{"compound": "PuICl", "space_group": "P3m1", "method": "HSE06", "theoretical least direct gap [eV]": 0.64}
{"compound": "Hf2Ti4NiSb", "space_group": "Pm", "system": "-0.8% biaxial strain in the (100) plane", "method": "CHGNet 0.3.0 (machine-learned potential)", "volume [Å³/atom]": 17.9}